## tetragonal Co5MgLa2B2 (space group P4/mbm)
r²SCAN results
closest Co–B contact distance: 2.09 Å
closest La–B contact distance: 2.78 Å
closest Mg–Co contact distance: 2.88 Å

## cubic arsenic (space group Im-3m)
r²SCAN results
As–As nearest-neighbor distance: 2.90 Å

## monoclinic W2Ba4LiN7 (space group P2/c)
r²SCAN results
closest W–N contact distance: 1.83 Å
closest Li–N contact distance: 1.96 Å
closest Ba–N contact distance: 2.70 Å

## trigonal Co3Mn2Ge (space group P-3m1)
r²SCAN results
closest Co–Ge contact distance: 2.45 Å
closest Mn–Co contact distance: 2.45 Å